DFT results

Within r2SCAN, Sc2Ti3Si4 in P2_1/c is found to have an unscreened plasma frequency ωp from the r²SCAN functional of 2.14 eV, a r2SCAN square-wire resistivity ρ (w = 8 nm, T = 300 K) of 83.1 μΩ cm, a r2SCAN electron-phonon resistivity at 77 K in the Ziman approximation of 5.51 μΩ cm, a Drude relaxation time at room temperature (r2SCAN) of 16.6 fs, a r2SCAN phonon-limited TCR at room temperature of 0.407 % per K and an electrical resistivity anisotropy ratio (max/min) of 1.26. Within r2SCAN, Tb2RhAl3 in P6_3/mmc is found to have an unscreened plasma frequency ωp from the r²SCAN functional of 3.03 eV, a r2SCAN square-wire resistivity ρ (w = 8 nm, T = 300 K) of 49.2 μΩ cm, a Ziman resistivity ρe-ph at T = 77 K of 9.39 μΩ cm, a Drude relaxation time at room temperature (r2SCAN) of 9.3 fs, a r2SCAN phonon-limited TCR at room temperature of 0.365 % per K and a ρ_max/ρ_min over crystal directions in r2SCAN of 1.91.